Computed values

* wurtzite MgTe (P63mc): PBEsol volume of the conventional unit cell 133.5 Å³, number of formula units Z 2, volume per atom 33.38 Å³